Calculated properties

r2SCAN+rVV10 gives GaGeF₇ (P4₂/mmc) a magnetic moment of 0.00 μ_B/atom.
r2SCAN+rVV10 predicts that La₃PN (P2₁/m) has a 46 component of the elastic stiffness tensor in Voigt notation of -3.2 GPa.
r²SCAN predicts that In₂SiO₅ (P2₁/c) has an average volume per atom of 12.3 Å³ per atom.
r²SCAN gives a neutral magnesium vacancy defect in Mg₃MoN₄ (magnesium molybdenum nitride) (Pmn2₁) (site 2a at 0 0.16 0, Mg-rich) a formation energy without structural relaxation of 7.50 eV and a variation of the total magnetic moment of 2 μB.
r²SCAN gives tetragonal lead tellurite (at 300 K) a cubic anharmonic force as a percentage of the harmonic force at classical thermal displacements of 16, a four-phonon share of heat-carrying phonon scattering in per cent of 18 and a coherences' conductivity κ_C as a percentage of total lattice thermal conductivity of 41.
r2SCAN with HSE06 band edges predicts that a copper antisite on the zinc site in Cu₂ZnIn₂S₅ (copper zinc indium sulfide) (Cm) has a trap level E_t − E_v (0/1−) of 0.58 eV and a trap depth E_c − E_t (0/1−) of 0.57 eV.
r²SCAN gives Eu₂MgH₆ (europium magnesium hydride) (P3̄m1) a magnetic moment on the europium atom of 6.70 μB.
r²SCAN gives Sc₄SnC₂Sb (P6̄m2) a volume-normalised absorption cross-section of a small spherical particle in water over 400–700 nm of 19 μm²/μm³ and a volume-normalised absorption cross-section of a small spherical particle in water over 700–1350 nm of 5.1 μm²/μm³.
r2SCAN+rVV10 gives rhombohedral LaCuO₂(011̄2)/cubic InAs(100) a work of separation W_sep of 0.84 J m-2, a d_min (film–substrate) of 2.20 Å and a dipole-induced potential shift at the interface of -0.99 eV.
r2SCAN+rVV10 predicts that NbMn₂S₆ (niobium manganese sulfide) (C2/m) has a calculated band-gap energy of 0.00 eV.
r2SCAN with spin–orbit coupling gives MnPd₂Au₉ intermetallic (P4/mmm) a MAE per unit volume of -0.44 MJ/m³, a MAE of -0.56 meV per magnetic atom and a spin contribution to the magnetization of 0.26 T.
r2SCAN with spin–orbit coupling predicts that Ta₆VMn₅ intermetallic (Cmmm) has a spin contribution to the magnetization of 0.11 T.
r²SCAN gives Sc₂FePt₃Si₄ (scandium iron platinum silicide) (P4̄m2) a Sc 3d PDOS at E_F (states/eV/Sc atom) of 0.77, a Fe 3d PDOS at E_F (states/eV/Fe atom) of 1.19, a Pt 5d PDOS at E_F (states/eV/Pt atom) of 0.17 and a Si 3p PDOS at E_F (states/eV/Si atom) of 0.22.
r2SCAN+rVV10 predicts that In₂Ga₃As₃S₃ (Pmm2) (at 300 K) has a heat-carrier mean free path (median) of 45 nm, a median group speed of heat-conducting phonon modes of 1.9 km s⁻¹ and a median relaxation time τ of the heat carriers of 24 ps.
r²SCAN predicts that CdZnSi₂P₄ (I4̄2m) has a theoretical density of 3.72 g/cc, an energy relative to the most stable decomposition products of 86 meV atom⁻¹ and an E_coh of 3.44 eV atom⁻¹.
r²SCAN predicts that La₂PdCu₆Al₃ intermetallic (P2/m) has an average volume per atom of 16.7 Å³ per atom.
r²SCAN predicts that the (1 0 0) surface plane of Mg₂Mn₃O₈ (magnesium manganese oxide) (C2/m) has a H adsorption energy at an anion site of -0.25 eV.
r²SCAN gives Ni₅Al₃ intermetallic (Cmmm) (at 300 K) (remark: metallic, and in good metals electrons carry most of the heat; the lattice part leaves out scattering by electrons, so may be too high) an electron thermal conductivity k_e at 300 K (WF law) of 59 W/m-K, a phonon thermal conductivity of 12 W/m-K, a phonon thermal conductivity of the isotopically pure crystal of 13 W/m-K, a polycrystalline lattice thermal conductivity (100 nm grain size) of 8.9 W/m-K, a thermal diffusivity due to phonons of 3.8 mm²/s, a constant-volume heat capacity of 3.24 MJ/(m³ K) and a heat-capacity-weighted anharmonic linewidth-to-frequency ratio in percent of 1.2.
HSE06 with spin–orbit coupling gives electrons in Sr5SnSe6 (C2/m) a maximum S²σ/τ at 300 K of 10 ×10¹⁰ W/(m K² s), a maximum S²σ/τ at 600 K of 28 ×10¹⁰ W/(m K² s) and a maximum S²σ/τ at 900 K of 45 ×10¹⁰ W/(m K² s).
HSE06 with spin–orbit coupling predicts that Ru₂As₃P (Pm) has an undoped electrical conductivity over relaxation time along the best-conducting direction at 600 K of 0.0024 ×10¹⁸ per Ω m s, an undoped electrical conductivity over relaxation time along the best-conducting direction at 900 K of 0.069 ×10¹⁸ per Ω m s, an electrical conductivity divided by relaxation time (undoped, second-best conducting axis, 600 K) of 0.0018 ×10¹⁸ per Ω m s, an electrical conductivity divided by relaxation time (undoped, second-best conducting axis, 900 K) of 0.056 ×10¹⁸ per Ω m s, an undoped electrical conductivity normalised by relaxation time τ (third principal axis, 600 K) of 0.0011 ×10¹⁸ per Ω m s and an undoped electrical conductivity normalised by relaxation time τ (third principal axis, 900 K) of 0.038 ×10¹⁸ per Ω m s.
r²SCAN predicts that ZrCuZn (P63/mmc) has an electron occupation of the 4d subshell per zirconium atom of 3.5, a mean energy of the filled zirconium 4d states measured from the Fermi level of -2.09 eV, an electron occupation of the 3d subshell per copper atom of 9.7, a mean energy of the filled copper 3d states measured from the Fermi level of -3.36 eV, an electron occupation of the 3d subshell per zinc atom of 9.9 and a mean energy of the filled zinc 3d states measured from the Fermi level of -7.43 eV.
r2SCAN+rVV10 gives LiSrAcS₃ (lithium strontium actinium sulfide) (P2₁/m) an average volume per atom of 26.2 Å³ per atom.
SevenNet-l3i5 (machine-learned potential) predicts that Mg5S4Se (R3m) has a C44 of 15.64 GPa, a ν (Hill average) of 0.346, a speed of sound (longitudinal, polycrystalline) of 5.866 km s⁻¹, a transverse elastic wave velocity in the polycrystal of 2.845 km s⁻¹ and a Debye characteristic temperature from elastic data of 330.7 K.
GGA-PBEsol gives In₃Al₂N₃As₂ (R3m) (remark: doubtful) a DOS within ~0.2 eV of E_F of 0.170 states/eV per atom.